First-principles data

- SnPb4Se5 in R-3m, #166: DFT-r2SCAN unit-cell volume (hexagonal axes) 871.4 Å³, number of formula units Z 3
- ScGaN2 in P-3m1: MACE-MPA-0 (machine-learned potential) unit-cell volume 126.8 Å³, number of atoms in the cell 12, volume per atom 10.57 Å³
- Ga4As2PSb in I-4, #82: GFN1-xTB (tight binding) unit-cell volume 395.9 Å³, number of formula units Z 2
- Cu3ZnAl2 in P4/mmm, #123: DFT (LDA) unit-cell volume 73.87 Å³, number of formula units Z 1
- AlB2-type TiB2 in P6/mmm, #191: rev-vdW-DF2 unit-cell volume 25.50 Å³, number of formula units Z 1
- Ge7F16 in Cc, #9: r²SCAN+rVV10 unit-cell volume (Z = 4) 1320 Å³
- SrGeTa2O8 in C2/m, #12: DFT-PBEsol unit-cell volume (24 atoms) 360.4 Å³
- CoTi in Pm-3m, #221: DFT-PBE unit-cell volume (Z = 1) 26.18 Å³
- Ca6Y2Cr4O15 in C2, #5: PBE+U unit-cell volume (Z = 2) 738.2 Å³, volume per atom 13.67 Å³
- SiSe in Cmc21, #36: rVV10 unit-cell volume 198.6 Å³, number of atoms in the cell 8
- In10Si2O19 in Cmc21, #36: HSEsol unit-cell volume 1777 Å³, number of atoms in the cell 124
- LaPdP in P-6m2, #187: TPSS unit-cell volume 63.05 Å³, number of formula units Z 1
- 2H-GaSb: DFT-PBE unit-cell volume 119.7 Å³, number of atoms in the cell 4
- InPbS3 in P-31m, #162: DFT (LDA) unit-cell volume 267.2 Å³, number of atoms in the cell 10
- NdInS2 in Fd-3m, #227: r²SCAN+rVV10 unit-cell volume (64 atoms) 1734 Å³
- Ru4Ge3C in R3, #146: DFT-PBE unit-cell volume (hexagonal axes) 333.6 Å³, number of formula units Z 3, volume per atom 13.90 Å³